DFT (r2SCAN) gives ordered FeSn0.5Ge0.5 in P6/mmm a heat of formation of 0.0 eV atom⁻¹.
MS2 gives Th2S3 in Pnma a heat of formation of -2.0 eV atom⁻¹. Experiment gives it a formation enthalpy of -2.2443 eV/atom (298 K).
BEEF-vdW, with its ensemble's spread predicts that aragonite-type barium carbonate has a heat of formation of -2.3 eV atom⁻¹. In the lab, BaCO3 (Pnma) shows a formation enthalpy of -1216.3 kJ/mol (witherite, 298 K).
SCAN predicts that Y2Ni4AlSi3 in P-4m2 (remark: doubtful: it includes the strain energy of another functional's geometry) has a heat of formation of -0.9 eV atom⁻¹.
PET-OMat (a learned potential that was trained on PBE), at its own relaxed structure and not DFT's gives L21 Pd2ZrSn a heat of formation of -0.7 eV atom⁻¹.
r²SCAN+rVV10 predicts that Cs2LiSbBr6 in Fm-3m has a heat of formation of -1.5 eV atom⁻¹.
DFT (PBEsol) gives Y2Ir3Ga in P6_3/mmc a heat of formation of -0.8 eV atom⁻¹.
DFT (r2SCAN) gives Mg3ZrAu4 in P4/mmm a heat of formation of -0.6 eV atom⁻¹.